{"compound": "Al2GeTe", "space_group": "I-42d", "method": "r²SCANh, of the electrons alone, at long wavelengths", "refractive index anisotropy (Δn)": 0.025, "refractive index": 3.093}